Simulation summary

When GaAgLa2Se5 (space group Cmc2_1) is calculated with r2SCAN+rVV10, the isochoric heat capacity (50 K) is 99.0 J/(mol K), the isochoric heat capacity (100 K) is 170.1 J/(mol K), the isochoric heat capacity (200 K) is 207.9 J/(mol K), the isochoric heat capacity (298 K) is 216.9 J/(mol K), the isochoric heat capacity (600 K) is 222.3 J/(mol K) and the isochoric heat capacity (1000 K) is 224.1 J/(mol K). When CaCu5-type Cu5La (space group P6/mmm) is calculated with DFT-r2SCAN, the isochoric heat capacity (50 K) is 54.0 J/(mol K), the isochoric heat capacity (100 K) is 108.0 J/(mol K), the isochoric heat capacity (200 K) is 136.8 J/(mol K), the isochoric heat capacity (298 K) is 143.4 J/(mol K), the isochoric heat capacity (600 K) is 148.2 J/(mol K) and the isochoric heat capacity (1000 K) is 149.4 J/(mol K). When Ni8Ge2Si (space group Immm) is calculated with DFT-r2SCAN, the energy above hull is 48 meV/atom, the cohesive energy is 4.79 eV/atom, the states at Fermi level is 0.42 per eV per atom, the unenhanced Sommerfeld coefficient is 10.8 mJ/(mol K²) and the density is 8.56 g/cm³. When SrAu9In2 (space group R-3m) is calculated with DFT-r2SCAN, the energy above hull is 65 meV/atom, the cohesive energy is 3.39 eV/atom, the states at Fermi level is 0.31 per eV per atom, the unenhanced Sommerfeld coefficient is 8.6 mJ/(mol K²), the density is 13.92 g/cm³ and the formation energy with spin-orbit coupling is -0.274 eV/atom. When PaLaRb2S4 (space group P2/m) is calculated with r2SCAN+rVV10, the energy above hull is 44 meV/atom, the cohesive energy is 5.07 eV/atom, the states at Fermi level is 0.41 per eV per atom, the unenhanced Sommerfeld coefficient is 7.68 mJ/(mol K²), the density is 4.79 g/cm³ and the formation energy with spin-orbit coupling is -1.929 eV/atom. We ran DFT-r2SCAN on Cu2Ni3Si2 (space group R-3m) and found that its energy above hull is 67 meV/atom, its cohesive energy is 4.74 eV/atom, its states at Fermi level is 0.34 per eV per atom, its unenhanced Sommerfeld coefficient is 5.67 mJ/(mol K²) and its density is 7.48 g/cm³. We ran DFT-r2SCAN on InV2 (space group I4/mmm) and found that its lowest optical phonon at the zone centre (negative if imaginary) is 163.8 cm⁻¹, its mean linear thermal expansion coefficient at 300 K is 8.562 10⁻⁶/K, its mean Grüneisen parameter at 300 K is 1.504, its heat capacity at constant pressure at 300 K is 71.46 J/(mol K) and its entropy at 298.15 K is 88.44 J/(mol K). We ran PBEsol+DMFT on Al2MoTi3 (space group P4/mmm) (under an applied pressure of 8 GPa) and found that its electronic heat capacity coefficient γ is 9.924 mJ/(mol K²).